Computed values

1. hexagonal GeNiPd (space group P-62m, #189): DFT (PBEsol) atomic volume 13.2 Å³ per atom